Simulation summary

Within r2SCAN meta-GGA, PtRu$_2$U (P4/mmm) is found to have a magnetic moment per formula unit of 0.00 μB.
Sc6ZrAs3 (P63mc) was studied in DFT (PBE), where its magnetic moment per formula unit equals 0.00 μB.
ScFe4Ga8 (I4/mmm) was studied in r2SCAN meta-GGA, where its magnetic moment per formula unit equals 8.24 μB.
Ga$_3$N$_4$Y (P6$_3$/mmc) was studied in r2SCAN meta-GGA, where its magnetic moment per formula unit equals 0.00 μB.
Within r²SCAN+rVV10, B$_4$N$_4$Rb (P-3m1) is found to have a magnetic moment per formula unit of 0.00 μB.
Ga$_2$IrMn$_2$PtRh$_2$ (P-4m2) was studied in WC (remark: another spin order may be lower), where its magnetic moment per formula unit equals 8.84 μB.
YCo5 (P6/mmm) was studied in DFT (PBEsol), where its magnetic moment per formula unit equals 6.83 μB.
ScVNO (P4/mmm) was studied in r²SCAN+SOC, where its magnetic moment per formula unit equals 0.00 μB.